- Sr3GeH2 in Cmcm: r2SCANh volume of the unit cell 610.8 Å³, number of atoms in the cell 24